- CuMnFeO4 [#91], (112) facet: r2SCAN surface ionization energy 5.89 eV
- BaMn2As2 [#139], (103) facet, top layer Mn, then As, from the bulk band edges: r2SCAN surface ionization energy 3.64 eV
- RbLi2InCl6 [R-3], (11-20) surface, 9.6 Å film: HSE06 surface ionization energy 8.28 eV
- Zr2O(AsO4)2 [#12], (20-1) facet, top layer O, then O and As, from the bulk band edges: r2SCAN surface ionization energy 8.37 eV
- W3MoSe4S4 [P-6m2], (0001) surface, ending in S over W, S, Se and W, from the bulk band edges: HSE06 surface ionization energy 5.39 eV
- In3Ga2As3Sb2 [#44], (100) facet, 4.3 Å film: HISS surface ionization energy 5.30 eV
- RhPoAt [#12], sheet, 3 layers: N12-SX surface ionization energy 4.34 eV
- Zn2SnSiAs4 [#82], (101) facet, top layer As, then Zn, from the bulk band edges: HSE06 surface ionization energy 5.04 eV
- OF2 [#41], (110) facet: r2SCAN+rVV10 surface ionization energy 8.09 eV
- SrNi2P2 [I4/mmm], (100) surface, 3.9 Å film: r2SCAN surface ionization energy 4.66 eV
- gamma-In2Se3, (10-10) facet, top layer Se, then a half-occupied layer of Se, 2 In, a half-occupied layer of Se and Se, from the bulk band edges: r2SCAN+rVV10 surface ionization energy 5.73 eV
- ZnB2C8N8, sheet: GAM ionization energy 9.67 eV